Computed values

According to PBE+U, triclinic MnCs₃F₆ [P1̄] has a volume of the conventional unit cell (Z = 1) of 220.4 Å³.